Computed values

We ran r2SCAN + spin-orbit coupling on AlZnLa₃S₇ (P6₃, #173) and found that its valence spin splitting is 28 meV, its valence spin splitting coefficient α is 0.33 eV Å and its conduction spin splitting is 0.00 meV.